Calculated properties

ordered NbSe1.25S0.75, 2D slab
functional: SevenNet-0 (machine-learned potential)
remark: doubtful: the cell and its end members may not have kept one structure
ΔE_mix vs. isostructural 2D NbS2 and 2D NbSe2: -3.061 meV atom⁻¹